Calculated properties

We ran r2SCAN on the La-Zn-Ga compound La2Zn3Ga [Fmmm] and found that its absorption of a small sphere in water (400 to 700 nm) is 24 μm²/μm³ and its absorption of a small sphere in water (700 to 1350 nm) is 6.1 μm²/μm³.
When the Nb-Cr-Mn-Ga compound NbCrMnGa [F-43m] is calculated with r2SCAN, the absorption of a small sphere in water (400 to 700 nm) is 6.7 μm²/μm³ and the absorption of a small sphere in water (700 to 1350 nm) is 2.5 μm²/μm³.
We ran r2SCAN on the V-Cu-Zn-Al compound VCuZnAl [P4mm] and found that its absorption of a small sphere in water (400 to 700 nm) is 12 μm²/μm³ and its absorption of a small sphere in water (700 to 1350 nm) is 3.3 μm²/μm³.
We ran r2SCAN on the Mg-Rh compound MgRh2 [Cm] and found that its absorption of a small sphere in water (400 to 700 nm) is 13 μm²/μm³ and its absorption of a small sphere in water (700 to 1350 nm) is 3.2 μm²/μm³.
When Y2PdIn [P4/mmm] is calculated with r2SCAN, the absorption of a small sphere in water (400 to 700 nm) is 19 μm²/μm³ and the absorption of a small sphere in water (700 to 1350 nm) is 7.2 μm²/μm³.
We ran r2SCAN on the Sc-Mg-Zn compound ScMgZn17 [R3m] and found that its absorption of a small sphere in water (400 to 700 nm) is 7.8 μm²/μm³ and its absorption of a small sphere in water (700 to 1350 nm) is 3.3 μm²/μm³.
When Y2AgS [Cmcm] is calculated with r2SCAN, the absorption of a small sphere in water (400 to 700 nm) is 36 μm²/μm³ and the absorption of a small sphere in water (700 to 1350 nm) is 6.5 μm²/μm³.
We ran r2SCAN on the Sr-Pt-Sn compound Sr2Pt2Sn [Immm] and found that its absorption of a small sphere in water (400 to 700 nm) is 23 μm²/μm³ and its absorption of a small sphere in water (700 to 1350 nm) is 5.9 μm²/μm³.
When Ta2FeGa3 [P63/mmc] is calculated with r2SCAN, the absorption of a small sphere in water (400 to 700 nm) is 12 μm²/μm³ and the absorption of a small sphere in water (700 to 1350 nm) is 4.9 μm²/μm³.
When the Y-Rh-Pd-Ga compound Y2Rh3PdGa4 [P-4m2] is calculated with r2SCAN, the absorption of a small sphere in water (400 to 700 nm) is 21 μm²/μm³ and the absorption of a small sphere in water (700 to 1350 nm) is 5.3 μm²/μm³.
When the W-Pd-Pt compound WPd3Pt4 [I4/mmm] is calculated with r2SCAN, the absorption of a small sphere in water (400 to 700 nm) is 11 μm²/μm³ and the absorption of a small sphere in water (700 to 1350 nm) is 2.6 μm²/μm³.
When the Y-Ir-Cu compound Y2IrCu2 [C2/m] is calculated with r2SCAN, the absorption of a small sphere in water (400 to 700 nm) is 16 μm²/μm³ and the absorption of a small sphere in water (700 to 1350 nm) is 5.5 μm²/μm³.